Computed values

AgLa2Sn2 in P4/mbm was studied in DFT (r2SCAN), where its ρλ product along the least favorable axis equals 26.4 ×10⁻¹⁶ Ω m².

Within DFT (r2SCAN), Ga5NiZr in P4/mmm is found to have a ρλ product along the least favorable axis of 19.5 ×10⁻¹⁶ Ω m².

BaAg3 in Pnma was studied in DFT (r2SCAN), where its ρλ product along the least favorable axis equals 31.4 ×10⁻¹⁶ Ω m².

HfMgZn11 in C2/m was studied in DFT (r2SCAN), where its ρλ product along the least favorable axis equals 20.2 ×10⁻¹⁶ Ω m².

La4Zn3 in R-3m was studied in DFT (r2SCAN), where its ρλ product along the least favorable axis equals 18.0 ×10⁻¹⁶ Ω m².

Within DFT (r2SCAN), CNb3Te3 in P2_1/m is found to have a ρλ product along the least favorable axis of 61.5 ×10⁻¹⁶ Ω m².

Within DFT (r2SCAN), AgAuSi2Yb in I-4m2 is found to have a ρλ product along the least favorable axis of 16.5 ×10⁻¹⁶ Ω m².

Within DFT (r2SCAN), Pd9Pt2Au in P4/mmm is found to have a ρλ product along the least favorable axis of 7.87 ×10⁻¹⁶ Ω m² and a spin polarization of the current of 7 %.

Ir3PdY4 in P4/mmm was studied in DFT (r2SCAN), where its ρλ product along the least favorable axis equals 17.1 ×10⁻¹⁶ Ω m² and its spin polarization of the current equals 31 %.

Within DFT (r2SCAN), Au4CeZn2 in I4/mmm is found to have a ρλ product along the least favorable axis of 15.4 ×10⁻¹⁶ Ω m².

Ba2AgGa4Al3 in P-4m2 was studied in DFT (r2SCAN), where its ρλ product along the least favorable axis equals 37.1 ×10⁻¹⁶ Ω m².

Within DFT (r2SCAN), LaIrAuGa2 in P4/nmm is found to have a ρλ product along the least favorable axis of 31.7 ×10⁻¹⁶ Ω m².

SrSc2Ga4 in Immm was studied in DFT (r2SCAN), where its ρλ product along the least favorable axis equals 49.0 ×10⁻¹⁶ Ω m².

Within DFT (r2SCAN), NbV2W2 in R-3m is found to have a ρλ product along the least favorable axis of 7.62 ×10⁻¹⁶ Ω m².

GaInRh4Sc2 in P4/mmm was studied in DFT (r2SCAN), where its ρλ product along the least favorable axis equals 38.3 ×10⁻¹⁶ Ω m².

Ag8MgSn2 in Immm was studied in DFT (r2SCAN), where its ρλ product along the least favorable axis equals 14.5 ×10⁻¹⁶ Ω m².

B2Ir7Y3 in R-3m was studied in DFT (r2SCAN), where its ρλ product along the least favorable axis equals 20.1 ×10⁻¹⁶ Ω m².

Within r2SCAN+U+rVV10, Br8RbTi2 in P-1 is found to have a ρλ product along the least favorable axis of 305 ×10⁻¹⁶ Ω m² and a spin polarization of the current of 100 %.

YHfNi in P4/nmm was studied in DFT (r2SCAN), where its ρλ product along the least favorable axis equals 15.9 ×10⁻¹⁶ Ω m².

dichromium phosphide in Pnma was studied in DFT (r2SCAN), where its ρλ product along the least favorable axis equals 35.5 ×10⁻¹⁶ Ω m².

Within DFT (r2SCAN), EuPdTeO6 in P312 is found to have a ρλ product along the least favorable axis of 126 ×10⁻¹⁶ Ω m² and a spin polarization of the current of 100 %.

Within DFT (r2SCAN), MnNbTi3 in C2/m is found to have a ρλ product along the least favorable axis of 32.2 ×10⁻¹⁶ Ω m².

CaGa2N2Sr in P4mm was studied in DFT (r2SCAN), where its ρλ product along the least favorable axis equals 71.4 ×10⁻¹⁶ Ω m².

CCo2GeLa2Sn in Cm was studied in DFT (r2SCAN), where its ρλ product along the least favorable axis equals 21.7 ×10⁻¹⁶ Ω m².

Within DFT (r2SCAN), Au5Ca2Zn4 in Immm is found to have a ρλ product along the least favorable axis of 24.9 ×10⁻¹⁶ Ω m².

Within DFT (r2SCAN), Ca5Ga2Pt in I4/mcm is found to have a ρλ product along the least favorable axis of 36.1 ×10⁻¹⁶ Ω m².

BaCa2 in C2/m was studied in DFT (r2SCAN), where its ρλ product along the least favorable axis equals 92.1 ×10⁻¹⁶ Ω m² and its spin polarization of the current equals 26 %.

AgCa2Ga in Amm2 was studied in DFT (r2SCAN), where its ρλ product along the least favorable axis equals 20.1 ×10⁻¹⁶ Ω m².

Within r2SCAN+rVV10, SrLa2SnN in P4/mmm is found to have a ρλ product along the least favorable axis of 27.7 ×10⁻¹⁶ Ω m².

Within DFT (r2SCAN), Ni5SZn in P4/mmm is found to have a ρλ product along the least favorable axis of 32.8 ×10⁻¹⁶ Ω m².

Within DFT (r2SCAN), CoPtRh6 in P4/mmm is found to have a ρλ product along the least favorable axis of 11.2 ×10⁻¹⁶ Ω m².

Within DFT (r2SCAN), Ti4CuAu3 in P4mm is found to have a ρλ product along the least favorable axis of 26.2 ×10⁻¹⁶ Ω m².